We ran r2SCAN on Cu2PbSe2Te [Imm2] and found that its unit cell volume is 311.6 Å³ and its number of formula units Z is 2. When CaLaN3 [P4/nmm] is calculated with r2SCAN, the volume of the unit cell is 156.5 Å³, the number of atoms in the cell is 10 and the volume per atom is 15.65 Å³. We ran BEEF-vdW on Ni3Ge [P6_3/mmc] and found that its volume of the conventional unit cell is 92.70 Å³ and its number of atoms in the cell is 8. We ran SevenNet-0 (machine-learned potential) on FePtPdNi [Pmmm] and found that its unit cell volume is 54.19 Å³ and its number of formula units Z is 1.